{"formula": "Rb2PtS2", "sg": "Cmc21", "xc": "r2SCAN+rVV10", "distance to the next valence band [eV]": 0.03}
{"formula": "Ac1 Cu1 Pb1 S3", "sg": "#11", "xc": "r2SCAN+rVV10", "distance to the next valence band [eV]": 0.01}